Calculated properties

r²SCAN run on SrCaAl₄O₈ (P2₁, monoclinic) finished: bulk modulus = 81 GPa